First-principles data

r²SCAN run on Ba2TlBi [Amm2] finished: volumetric mass density = 6.85 g/cm³, energy relative to the most stable decomposition products = 95 meV atom⁻¹, E_coh per atom = 2.94 eV atom⁻¹, DOS at EF = 0.46 per eV per atom
r²SCAN run on LiYScIr [P4/nmm] finished: formation enthalpy = -0.62 eV atom⁻¹
r²SCAN run on monoclinic MnCaAs₂ [P2₁/m] finished: maximum atomic magnetic moment μ_max = 3.83 μ_B, volume magnetization μ0M = 0.00 T, magnitude of the spin polarisation of the Fermi-level density of states = 0.0 %, lowest energy among non-FM spin configurations, referenced to FM = -490 meV per magnetic atom
PBE+D3(BJ) run on monoclinic Bi₂Sb₂STe₅ [Pm], 2D form, 1 layer thick finished: cleavage energy Ecl = 0.40 J/m^2
PBEsol with the coupling to phonons run on trigonal AuRa₃ [P3̄m1] finished: Sommerfeld constant γ = 14.72 mJ/(mol K²)
GGA-PBEsol run on tetragonal ordered Sc₀.₅Al₀.₅N [P4̄m2] (remark: without LO-TO splitting) finished: highest-frequency Γ mode without LO–TO splitting = 656 cm-1
GGA-PBEsol run on cubic Zr₄CN₃ [Pm3̄m] finished: volumetric mass density = 7.236 g/cm³, average distance from each atom to its closest neighbor = 2.291 Å, lattice constant a = 4.581 Å, mean distance d_avg of the 6 nearest atoms from the Zr site = 2.291 Å
GGA-PBEsol run on layered RhLiO₂ [R3̄m], uniaxial strain ∥ [112̄0]: +0.8% finished: wavenumber of the lowest-lying optical phonon at the Brillouin zone centre (negative if imaginary) = 130.1 cm-1